Calculated properties

crystal	space group	theory	result
TiFeCo2	P4/mmm	DFT-r2SCAN	unit cell volume 49.60 Å³; number of formula units Z 1
CaSc2ZrO6	R3	DFT-PBEsol	unit cell volume (hexagonal axes) 369.6 Å³; number of atoms in the cell 30
NaCu15P16N32	I-4	r²SCANh	volume of the unit cell 1229 Å³; number of formula units Z 2; volume per atom 9.600 Å³
K2ClI	Amm2	DFT (LDA)	unit cell volume (8 atoms) 257.5 Å³; volume per atom 32.19 Å³
SnPd4Te5Se5	P3m1	rev-vdW-DF2	unit-cell volume (15 atoms) 348.3 Å³
Zn12Ti23SnO60	Cm	DFT-r2SCAN	conventional cell volume 2550 Å³; number of atoms in the cell 192
TaMoN2	P3m1	optB88-vdW	unit cell volume (8 atoms) 101.3 Å³; volume per atom 12.66 Å³
VCo2Sn	Fm-3m	DFT-HSE06	volume of the unit cell 215.8 Å³; number of atoms in the cell 16
Cs2PbSn	C2	DFT-r2SCAN	cell volume V 849.9 Å³; number of atoms in the cell 16
ordered Sc4.5In1.5N	P-3m1	DFT-PBEsol	volume of the unit cell (14 atoms) 262.5 Å³; volume per atom 18.75 Å³
Mg2AlIn3Se8	R-3m	DFT-r2SCAN	volume of the conventional unit cell (hexagonal axes) 1052 Å³; number of formula units Z 3
Cd3SSe2	Imm2	DFT-PBEsol	unit cell volume (Z = 2) 324.5 Å³
NaIn2Br3	Immm	r²SCAN+rVV10	unit cell volume 381.8 Å³; number of formula units Z 2
rocksalt gallium monoarsenide	-	PET-OMat-S (machine-learned potential)	unit cell volume 156.4 Å³; number of formula units Z 4
ordered Hf0.5Zr0.5S1.5Se0.5	Pm	r²SCAN+D3(BJ)	cell volume V 140.0 Å³; number of atoms in the cell 6
Sn3Ge3N8	R3	PET-MAD-S 1.6 (machine-learned potential)	unit-cell volume (hexagonal axes) 553.6 Å³; number of formula units Z 3